DFT results

Within GGA-PBEsol, V4Fe3W (space group Im-3m) is found to have a B$_{0}$ of 234 GPa.